Computed values

Compound  Space group  Functional  Result
Mg14GaBi  Amm2  r²SCAN  cell volume (32 atoms) 724.2 Å³
Ag1 Bi1 Cl6 Fr2  Fm3̄m  GGA-PBEsol  cell volume V (40 atoms) 1229 Å³; volume per atom 30.73 Å³
Hf2 N1 Zr1  Cmmm  r²SCAN  unit cell volume 141.2 Å³; number of atoms in the cell 8
As1 Co1 Fe1  F4̄3m  MS-B86bl  volume of the conventional unit cell (12 atoms) 156.4 Å³
Co1 Cu1 O7 P2  P1  r2SCAN+U  volume of the unit cell (11 atoms) 120.8 Å³; volume per atom 10.98 Å³
Ga1 In2 P2 Sb1  Cm  GGA-PBEsol  unit cell volume (Z = 2) 314.0 Å³
Mg1 S1 Se1 Zn1  R3m  HSE  unit-cell volume (hexagonal axes, 36 atoms) 825.4 Å³
Ga1 Te6 Th2 Tl3  C2/m  r2SCAN+rVV10  unit-cell volume 859.0 Å³; number of formula units Z 2
potassium aurate(III) (KAuO₂)  Cmcm  GGA-PBE  unit-cell volume (Z = 4) 344.5 Å³
MgIr2Pb2  Pmmn  r²SCAN  cell volume V (Z = 2) 203.8 Å³; volume per atom 20.38 Å³
Ru2ZnSn  Fm-3m  GGA-PBEsol  unit-cell volume (16 atoms) 235.5 Å³; volume per atom 14.72 Å³
Ag1 Cu2 P2  I4/mmm  r2SCAN+rVV10  unit cell volume (Z = 2) 146.8 Å³
Cu1 La1 Pd2 S4  P4₂/mmc  r²SCAN  unit-cell volume 308.2 Å³; number of formula units Z 2
Ni1 V1  R3̄m  r2SCAN+rVV10  unit cell volume (hexagonal axes) 69.93 Å³; number of formula units Z 3
Al2 Mo1 Nb1  P4/mmm  r²SCAN  cell volume V 63.65 Å³; number of formula units Z 1
Pt2Te  P-3m1  r2SCAN+D4  unit cell volume 125.6 Å³; number of atoms in the cell 6